Simulation summary

1. Li$_{2}$SiS$_{2}$Se [Imm2]: HSE06 hybrid DFT calculated E$_{g}$^dir 3.038 eV
2. ScGaAl2N4 [P-42m], -4.5% uniaxial strain along [001], other dimensions held: SCAN calculated E$_{g}$^dir 4.063 eV
3. Ca$_{4}$PCl$_{5}$ [C2/m]: HSE06 hybrid DFT calculated E$_{g}$^dir 2.867 eV
4. Sc2InN3 [P4/nmm]: GW (G0W0@r2SCAN) calculated E$_{g}$^dir 1.331 eV